[r2SCAN] YPTe (space group Pnma): principal EFG component Vzz at the Y site = -1.18 ×10²¹ V/m², quadrupole asymmetry parameter for yttrium = 0.67, principal EFG component Vzz at the P site = -11.9 ×10²¹ V/m², quadrupole asymmetry parameter for phosphorus = 0.55, principal EFG component Vzz at the Te site = 6.96 ×10²¹ V/m², quadrupole asymmetry parameter for tellurium = 0.40
[r2SCAN] potassium tetrafluoroaurate(III) (space group I4/mcm): band gap pressure coefficient = -18.4 meV/GPa, calculated hydrostatic deformation potential of the gap (dE_g/dlnV) = 0.50 eV, calculated change in the smallest direct energy gap per unit volumetric strain = 0.46 eV, incompressibility K = 27.2 GPa
[r2SCAN and r2SCAN+rVV10] Mg2Sn2As3P (space group C2) (remark: signs depend on the cell's orientation): lattice contribution to the linear electro-optic coefficient r61 = 0.74 pm/V, lattice contribution to the linear electro-optic coefficient r43 = -0.56 pm/V, lattice contribution to the linear electro-optic coefficient r12 = 0.72 pm/V, lattice contribution to the linear electro-optic coefficient r32 = -0.57 pm/V, lattice contribution to the linear electro-optic coefficient r41 = -0.44 pm/V, lattice contribution to the linear electro-optic coefficient r63 = -0.32 pm/V
[r2SCAN] Ca3Au4Sn2 (space group C2/m): reflectance at 450 nm = 54 %, reflectance at 550 nm = 53 %, reflectance at 633 nm = 53 %, reflectance at 650 nm = 53 %
[r2SCAN] CuBe2GaSe4 (space group I-42m), (110) slab, top layer Be2Se2, then CuGaSe2, from the bulk band edges: surface ionization potential (IP) = 5.52 eV
[r2SCAN] Sr2Ni2Ir (space group Immm): formation enthalpy = -0.13 eV atom⁻¹
[r2SCAN] Ga3AlAs2Sb2 (space group P3m1): lowest optical phonon frequency at Γ (imaginary shown as negative) = 40.00 cm⁻¹
[PET-MAD-S 1.6 (machine-learned potential)] La2CuAu (space group Amm2): lowest optical phonon frequency at Γ (imaginary shown as negative) = 66.90 cm⁻¹
[PBEsol] Co2Pd2Cu3 (space group Imm2): lattice constant a = 2.615 Å, lattice parameter b = 3.589 Å, c lattice constant = 18.11 Å, ρ_calc = 10.19 g/cm^3, mean nearest-neighbour (NN) spacing = 2.529 Å, min. Pd–1NN distance = 2.548 Å
[r2SCAN] LiTh3SbO5 (space group P4/nmm), (001) slab: surface ionization potential (IP) = 2.08 eV
[r2SCAN] Sc3InO2 (space group Pmmn): C44 = 10.2 GPa, C55 = 43.7 GPa, C66 = 61.7 GPa
[r2SCAN+U] 9R-BaMnO3 (space group R-3m), (10-11) surface, ending in Ba over O, from the bulk band edges: surface ionization potential (IP) = 5.05 eV
[r2SCAN+rVV10] I-phase copper(I) tetrathiomolybdate, calculated at 600 K: lattice heat conductivity = 3.2 W/(m·K), lattice thermal conductivity without isotope scattering = 3.3 W/(m·K), lattice thermal conductivity at a grain size of 100 nm = 2.6 W/(m·K), thermal diffusivity of the lattice = 1.7 mm²/s, CV per unit volume = 1.93 MJ/(m³ K), heat-capacity-weighted anharmonic phonon linewidth as a percentage of frequency = 3.5
[r2SCAN+rVV10] Na6LiSc14As7S14 (space group R-3): compression modulus = 65 GPa
[r2SCAN+U shifted to the HSE06 gap] Cs2TlUCl8 (space group P2/m): index of refraction along b at a wavelength of 589 nm = 1.80, RI at 589 nm (vibration direction 11° from a) = 1.80, n (λ = 589 nm, E at 26° to c) = 1.83
[r2SCAN] Fe5Pt3 (space group Cmmm): formation enthalpy = -0.24 eV atom⁻¹
[r2SCAN+U] sodium cobalt(II) phosphate (space group P21/c): avg. on-site spring constant k of Na = 58 N/m, avg. on-site spring constant k of Co = 212 N/m, avg. on-site spring constant k of P = 1012 N/m, avg. on-site spring constant k of O = 341 N/m
[PBEsol] VNbO4 (space group Cmm2), UUD spin structure: calculated band gap = 0.00 eV
[DD-RSH-CAM] In2MoO6 (space group P42/mnm), indium-on-molybdenum antisite: (-2/-3) triple acceptor level above the valence band = 2.29 eV, (-2/-3) triple acceptor level below the conduction band = 0.82 eV
[r2SCAN+rVV10] indium zinc oxide glass (In0.79Zn0.21O1.395) (remark: a learned potential made the glass): average In Born effective charge Z* = 3.25 e, average O Born effective charge Z* = -2.17 e, average Zn Born effective charge Z* = 2.16 e
[BEEF-vdW] Mg2ScSn (space group P4/mmm): DOS within ~0.2 eV of EF = 0.389 states/eV per atom, average band velocity magnitude at EF = 6.239 10⁵ m/s, GH = 41.23 GPa, Young's modulus (Voigt–Reuss–Hill average) = 99.13 GPa, C11 = 101.1 GPa, C12 = 45.57 GPa
[PBEsol] DyCu2Pb (space group Fm-3m): magnetization M = 1.16 μ_B/atom
[PBEsol] Ta3Re (space group Immm): shear modulus G = 98 GPa, Young modulus = 261 GPa
[HSE06] hexagonal barium dibromide, uniaxial strain ε = -3% along [1-100]: calculated band gap = 5.04 eV
[DD-RSH-CAM] orthorhombic-I zirconium(IV) oxide (space group Pbca), oxygen-site vacancy, 8c site (0.13, 0.71, 0.37) (remark: further charges may be stable): (+2/+1) double donor level above the valence band = 4.37 eV, (+2/+1) double donor level below the conduction band = 1.92 eV, (+1/0) donor level above the valence band = 4.83 eV, (+1/0) donor level below the conduction band = 1.46 eV
[r2SCAN with HSE06 band edges] Sr3P6O6N8 (space group P-3), sulfur incorporated on the nitrogen sublattice, 6g site (0.03, 0.33, 0.39), chemical potentials set by the decomposition products (remark: further charges may be stable): defect formation enthalpy with the Fermi energy at midgap = 3.40 eV
[SevenNet-0+D3(BJ) (machine-learned potential)] Al2Se5 (space group C2/m): lowest optical phonon frequency at Γ (imaginary shown as negative) = -113.3 cm⁻¹
[r2SCAN+rVV10] C4H6CuO6 (space group P21/c): shear modulus G = 13.7 GPa, Young modulus = 32.5 GPa, Poisson's ratio ν = 0.19, ρ_calc = 2.39 g/cm^3, incompressibility K = 13.8 GPa, AU = 4.8
[r2SCAN] Ti3AgC (space group Pm-3m): shear modulus G = 115 GPa, Young modulus = 280 GPa, Poisson's ratio ν = 0.22, ρ_calc = 5.97 g/cm^3, incompressibility K = 165 GPa, AU = 0.13
[MACE-MPA-0 (machine-learned potential)] CoCuGa2 (space group I-4m2): compression modulus = 133 GPa
[r2SCAN] Be35WSe36 (space group P3m1): ρ_calc = 4.42 g/cm^3, ΔE vs. competing phases = 77 meV per atom, E_coh per atom = 4.07 eV atom⁻¹
[r2SCAN + SOC] SrLaFeTiO6 (space group F-43m): magnetocrystalline anisotropy constant = -0.071 MJ/m³, E_MAE = -0.053 meV per magnetic atom